First-principles data

Formula; Space group; Case; Theory; Remark; Result
CdZnSe2; P3m1; electrons; r2SCAN+SOC; -; "Seebeck coefficient α for a doping density of 1e+18/cm³ at 600 K -311 μV/K; Seebeck coefficient α for a doping density of 1e+19/cm³ at 600 K -137 μV/K; Seebeck coefficient α for a doping density of 1e+20/cm³ at 600 K -42 μV/K"
double perovskite Ba2NbO6Sc; -; mobile electrons; r2SCAN+SOC; -; "Seebeck coefficient α for a doping density of 1e+18/cm³ at 600 K -724 μV/K; Seebeck coefficient α for a doping density of 1e+19/cm³ at 600 K -526 μV/K; Seebeck coefficient α for a doping density of 1e+20/cm³ at 600 K -329 μV/K; Seebeck coefficient α for a doping density of 1e+21/cm³ at 600 K -144 μV/K"
H10Mg3Rb4; Cmce, #64; holes; r2SCAN+SOC; -; "Seebeck coefficient α for a doping density of 1e+18/cm³ at 600 K 731 μV/K; Seebeck coefficient α for a doping density of 1e+19/cm³ at 600 K 532 μV/K; Seebeck coefficient α for a doping density of 1e+20/cm³ at 600 K 335 μV/K; Seebeck coefficient α for a doping density of 1e+21/cm³ at 600 K 147 μV/K"
HgRb2SnTe4; I-42m, #121; mobile electrons; r2SCAN+SOC; The undoped crystal's own electrons and holes change the coefficient by 10 μV/K or more up to 10¹⁸ per cm³ at 900 K, and the second set's often at heavier doping and lower temperature too. Those values hang on the gap, and on giving electrons and holes the same relaxation time. r2SCAN usually makes a gap too narrow. HSE06 gives these bands a gap of 1.00 eV; "Seebeck coefficient α for a doping density of 1e+18/cm³ at 600 K -427 μV/K; Seebeck coefficient α for a doping density of 1e+19/cm³ at 600 K -239 μV/K; Seebeck coefficient α for a doping density of 1e+20/cm³ at 600 K -93 μV/K"
1T-ZrSe2; P-3m1; electrons; r2SCAN+SOC; The undoped crystal's own electrons and holes change the coefficient by 10 μV/K or more up to 10¹⁹ per cm³ at 600 K and up to 10¹⁹ at 900 K, and the second set's often at heavier doping and lower temperature too. Those values hang on the gap, and on giving electrons and holes the same relaxation time. r2SCAN usually makes a gap too narrow. HSE06 gives these bands a gap of 0.80 eV; "Seebeck coefficient α for a doping density of 1e+18/cm³ at 600 K -268 μV/K; Seebeck coefficient α for a doping density of 1e+19/cm³ at 600 K -461 μV/K; Seebeck coefficient α for a doping density of 1e+20/cm³ at 600 K -282 μV/K; Seebeck coefficient α for a doping density of 1e+21/cm³ at 600 K -123 μV/K"
Cu2La2O2SeTe; P4mm, #99; mobile electrons; r2SCAN+SOC; -; "Seebeck coefficient α for a doping density of 1e+18/cm³ at 600 K -551 μV/K; Seebeck coefficient α for a doping density of 1e+19/cm³ at 600 K -354 μV/K; Seebeck coefficient α for a doping density of 1e+20/cm³ at 600 K -174 μV/K; Seebeck coefficient α for a doping density of 1e+21/cm³ at 600 K -91 μV/K"
Ca3InP3; Pnma, #62; holes; r2SCAN+SOC; -; "Seebeck coefficient α for a doping density of 1e+18/cm³ at 600 K 571 μV/K; Seebeck coefficient α for a doping density of 1e+19/cm³ at 600 K 375 μV/K; Seebeck coefficient α for a doping density of 1e+20/cm³ at 600 K 193 μV/K; Seebeck coefficient α for a doping density of 1e+21/cm³ at 600 K 64 μV/K"
tetragonal lanthanum oxyfluoride; -; holes; HSE06+SOC; -; "Seebeck coefficient α for a doping density of 1e+18/cm³ at 600 K 827 μV/K; Seebeck coefficient α for a doping density of 1e+19/cm³ at 600 K 628 μV/K; Seebeck coefficient α for a doping density of 1e+20/cm³ at 600 K 430 μV/K; Seebeck coefficient α for a doping density of 1e+21/cm³ at 600 K 233 μV/K"
Ga2Al2As2O9; Pbam; electrons; HSE06+SOC; -; "Seebeck coefficient α for a doping density of 1e+18/cm³ at 600 K -559 μV/K; Seebeck coefficient α for a doping density of 1e+19/cm³ at 600 K -362 μV/K; Seebeck coefficient α for a doping density of 1e+20/cm³ at 600 K -176 μV/K; Seebeck coefficient α for a doping density of 1e+21/cm³ at 600 K -49 μV/K"
Ba2N8Si5; Pmn21, #31; holes; r2SCAN+SOC; -; "Seebeck coefficient α for a doping density of 1e+18/cm³ at 600 K 744 μV/K; Seebeck coefficient α for a doping density of 1e+19/cm³ at 600 K 545 μV/K; Seebeck coefficient α for a doping density of 1e+20/cm³ at 600 K 346 μV/K; Seebeck coefficient α for a doping density of 1e+21/cm³ at 600 K 144 μV/K"
Li16N8OTa2; R-3, #148; holes; r2SCAN+SOC; -; "Seebeck coefficient α for a doping density of 1e+18/cm³ at 600 K 824 μV/K; Seebeck coefficient α for a doping density of 1e+19/cm³ at 600 K 626 μV/K; Seebeck coefficient α for a doping density of 1e+20/cm³ at 600 K 427 μV/K; Seebeck coefficient α for a doping density of 1e+21/cm³ at 600 K 229 μV/K"
BNa2O3Rb; Pmmn, #59; holes; HSE06+SOC; -; "Seebeck coefficient α for a doping density of 1e+18/cm³ at 600 K 747 μV/K; Seebeck coefficient α for a doping density of 1e+19/cm³ at 600 K 549 μV/K; Seebeck coefficient α for a doping density of 1e+20/cm³ at 600 K 352 μV/K; Seebeck coefficient α for a doping density of 1e+21/cm³ at 600 K 169 μV/K"